Simulation summary

Q: What does the study of adsorption in HSE06 (starting from r2SCAN's structures) give for a (131)-oriented monoclinic Zr₆N₅ surface (C2/m)?
A: The HSE06 ΔE_ads(H) is -0.59 eV, the OH adsorption energy (HSE06) is -1.319 eV and the HSE06 adsorption energy difference E_ads(H) − E_ads(OH) is 0.73 eV.

Task: estimate the the study of adsorption in HSE06 (starting from r2SCAN's structures) result for a (001)-oriented tetragonal Mo₅As₄ surface (I4/m).
Answer: HSE06 ΔE_ads(H) -0.93 eV

Q: What does the study of adsorption in HSE06 (starting from r2SCAN's structures) give for a (100)-oriented orthorhombic ReW₅Si₁₂ surface (Cmmm)?
A: The HSE06 ΔE_ads(H) is -0.79 eV, the HSE06 ΔE_ads(Cl) is -1.17 eV and the ΔΔE_ads(H − Cl) from HSE06 hybrid DFT is 0.38 eV.